| compound | symmetry | system | functional | result |
|---|---|---|---|---|
| Y6GaTe5 | C2/m | (10-1) surface, ending in Y over Y4GaTe5 | r2SCAN+rVV10 | outer atoms move out from slab middle (Y) -0.50 Å |
| Zr6MnSe2 | P-62m | (10-10) surface, ending in Zr over Se, Zr and Zr2Mn | DFT-r2SCAN | outer atoms move out from slab middle (Zr) -0.32 Å |
| tetragonal CaPdF4 | #140 | (112) slab, outermost layer F, subsurface 2 F | DFT-r2SCAN | outer atoms move out from slab middle (F) -0.03 Å |
| monoclinic SrVO2(PO4) | #14 | (001) slab, outermost layer O, subsurface Sr | DFT-r2SCAN | outer atoms move out from slab middle (O) 0.59 Å |
| triclinic Ni7PtSi8 | #2 | (-111) slab, outermost layer 2 Si, subsurface NiPt | DFT-r2SCAN | outer atoms move out from slab middle (Si) -0.18 Å |
| monoclinic Cu2ZnSiTe2S2 | #5 | (100) slab, outermost layer a half layer of Cu, subsurface Te | DFT-r2SCAN | outer atoms move out from slab middle (Cu) -1.09 Å |
| CuTi(PO4)2 | P21/m | (10-1) surface, ending in 2 O over O | DFT-r2SCAN | outer atoms move out from slab middle (O) -0.06 Å |
| tetragonal ordered Hg0.5Zn0.5S | #115 | (001) slab, outermost layer a half layer of Hg, subsurface S | DFT-r2SCAN | outer atoms move out from slab middle (Hg) -1.17 Å |